First-principles data

When Sn3Si5 (space group P-43m) is calculated with DFT (LDA), the lowest zone-centre optic mode frequency (negative when imaginary) is 71.59 cm^-1.
We ran MACE-MPA-0 (machine-learned potential) on Pb5S2Se3 (space group I4/mmm) and found that its lowest zone-centre optic mode frequency (negative when imaginary) is -46.03 cm^-1.
We ran PET-OMAD-S (machine-learned potential) on LiMgLaPd2 (space group I-4m2) (uniaxial strain ε = +0.8% along [100]) and found that its lowest zone-centre optic mode frequency (negative when imaginary) is 74.15 cm^-1.
When Sn5SSe3Te (space group R3m) (uniaxial strain ε = -1.5% along [0001]) is calculated with DFT (r2SCAN), the lowest zone-centre optic mode frequency (negative when imaginary) is -61.95 cm^-1.
We ran DFT-PBEsol on ZnGeN2 (space group I-42d) (-0.5% biaxial strain in the (001) plane) and found that its lowest zone-centre optic mode frequency (negative when imaginary) is 165.4 cm^-1.
When Te (space group R-3) is calculated with hybrid DFT (HSE06), the lowest zone-centre optic mode frequency (negative when imaginary) is 55.91 cm^-1.
We ran MACE-MPA-0 (machine-learned potential) on Ti2Nb (space group Cmcm) and found that its lowest zone-centre optic mode frequency (negative when imaginary) is -45.51 cm^-1.
When Fe2CuAl3 (space group P4/mmm) (uniaxial strain ε = +0.75% along [110]) is calculated with DFT (r2SCAN) (remark: doubtful: the cells may be in different spin or electronic states, so their differences needn't come from the stated change), the lowest zone-centre optic mode frequency (negative when imaginary) is 119.2 cm^-1.
When NaAlSnTeSe3 (space group P1) (at 6 GPa) is calculated with DFT-PBEsol, the lowest zone-centre optic mode frequency (negative when imaginary) is 48.27 cm^-1, the relative permittivity ε_r (electronic contribution, averaged over directions) is 10.04 and the direction-averaged n(0) is 3.169.
We ran DFT-PBEsol on delafossite silver aluminum oxide (space group R-3m) (+4.5% [0001]/[11-20] shear strain) and found that its lowest zone-centre optic mode frequency (negative when imaginary) is 98.56 cm^-1, its relative permittivity ε_r (electronic contribution, averaged over directions) is 6.005 and its direction-averaged n(0) is 2.451.
We ran DFT-PBEsol on SrCaO2 (space group R-3m) (-1.5% biaxial strain in the (11-20) plane) and found that its lowest zone-centre optic mode frequency (negative when imaginary) is 142.1 cm^-1, its lattice thermal conductivity at room temperature, averaged over x, y and z is 9.015 W m⁻¹ K⁻¹, its phonon thermal conductivity perpendicular to the c-axis at room temperature is 9.183 W m⁻¹ K⁻¹, its phonon thermal conductivity along the c-axis at room temperature is 8.680 W m⁻¹ K⁻¹ and its Tr(κ_L)/3 at room temperature with zero isotopic mass variance is 9.084 W m⁻¹ K⁻¹.
We ran DFT (r2SCAN) on Cu2TeS (space group Cmc21) and found that its lowest zone-centre optic mode frequency (negative when imaginary) is 37.90 cm^-1.
When Cd2Si (space group Fm-3m) is calculated with PET-OMAD-S (machine-learned potential), the lowest zone-centre optic mode frequency (negative when imaginary) is 104.2 cm^-1.
When SiSn (space group P63mc) (under biaxial strain of -0.5% in the (0001) plane) is calculated with DFT-PBEsol, the lowest zone-centre optic mode frequency (negative when imaginary) is 34.74 cm^-1.
We ran PET-MAD-S 1.6 (machine-learned potential) on Al2AsBi (space group I-42d) and found that its lowest zone-centre optic mode frequency (negative when imaginary) is 57.74 cm^-1.
When Cs3RbLi2P2 (space group Pm) (+3% uniaxial strain along [100]) is calculated with DFT-PBEsol, the lowest zone-centre optic mode frequency (negative when imaginary) is 38.30 cm^-1.
When Nb3Rh (space group Fm-3m) is calculated with HSEsol, the lowest zone-centre optic mode frequency (negative when imaginary) is 177.7 cm^-1.
We ran DFT-PBEsol on Ga2Al2PSb3 (space group Pmm2) and found that its lowest zone-centre optic mode frequency (negative when imaginary) is 51.04 cm^-1, its lattice thermal conductivity at room temperature, averaged over x, y and z is 15.40 W m⁻¹ K⁻¹ and its Tr(κ_L)/3 at room temperature with zero isotopic mass variance is 15.67 W m⁻¹ K⁻¹.
When TiPdSi (space group P63mc) is calculated with DFT-PBEsol, the lowest zone-centre optic mode frequency (negative when imaginary) is 119.6 cm^-1, the phonon-limited basal-plane resistivity at room temperature is 40.16 μΩ cm, the c-axis electron-phonon resistivity at room temperature is 79.87 μΩ cm, the electron-phonon coupling constant λ is 0.241 and the electronic mean free path ℓ at room temperature is 10.21 nm.
When Hf2WPd (space group P4/mmm) is calculated with rev-vdW-DF2, the lowest zone-centre optic mode frequency (negative when imaginary) is 90.46 cm^-1.
We ran PET-OMat-S (machine-learned potential) on TiIrPtAu (space group Pmmm) (on the lattice of TiIrPtNi) and found that its lowest zone-centre optic mode frequency (negative when imaginary) is 131.7 cm^-1.
We ran DFT-PBEsol on HfZrO4 (HZO) (space group I-4m2) (under biaxial strain of +1.5% in the (001) plane) and found that its lowest zone-centre optic mode frequency (negative when imaginary) is 128.5 cm^-1, its lattice thermal conductivity at room temperature, averaged over x, y and z is 15.92 W m⁻¹ K⁻¹, its phonon thermal conductivity perpendicular to the c-axis at room temperature is 19.72 W m⁻¹ K⁻¹, its phonon thermal conductivity along the c-axis at room temperature is 8.332 W m⁻¹ K⁻¹ and its Tr(κ_L)/3 at room temperature with zero isotopic mass variance is 16.05 W m⁻¹ K⁻¹.
When NiCu2In4 (space group R-3m) is calculated with DFT-PBEsol, the lowest zone-centre optic mode frequency (negative when imaginary) is 76.81 cm^-1.
When 3R-tungsten disulphide (uniaxial strain ε = -2.4% along [1-100]) is calculated with PET-OMAD-S+D3(BJ) (machine-learned potential), the lowest zone-centre optic mode frequency (negative when imaginary) is 291.3 cm^-1.
We ran DFT (LDA) on ZnSnSbBi (space group R3m) and found that its lowest zone-centre optic mode frequency (negative when imaginary) is 30.45 cm^-1.
When Ca3NSb (space group P63/mmc) is calculated with PET-MAD-S 1.6 (machine-learned potential), the lowest zone-centre optic mode frequency (negative when imaginary) is 59.54 cm^-1.
We ran DFT (r2SCAN) on Ga2Al2N3P (space group P3m1) (at 5 GPa) and found that its lowest zone-centre optic mode frequency (negative when imaginary) is 82.37 cm^-1.
When BaPdAgIn (space group R3m) is calculated with hybrid DFT (HSE06), the lowest zone-centre optic mode frequency (negative when imaginary) is 53.99 cm^-1.
We ran hybrid DFT (HSE06) on ZrGeO4 (space group I41/a) (+0.75% biaxial strain in the (001) plane) and found that its lowest zone-centre optic mode frequency (negative when imaginary) is 171.5 cm^-1.
We ran DFT-PBEsol on ZrMo2O8 (zirconium molybdate) (space group C2/c) (uniaxial strain ε = -0.8% along [010]) and found that its lowest zone-centre optic mode frequency (negative when imaginary) is 61.90 cm^-1, its relative permittivity ε_r (electronic contribution, averaged over directions) is 4.991 and its direction-averaged n(0) is 2.234.
When Pd4Ni (space group I4/mmm) (uniaxial strain ε = +1% along [110]) is calculated with MEAM (force field), the lowest zone-centre optic mode frequency (negative when imaginary) is 81.31 cm^-1.
We ran DFT-PBEsol on Ca3BiClBr2 (space group P4/mmm) and found that its lowest zone-centre optic mode frequency (negative when imaginary) is -25.60 cm^-1.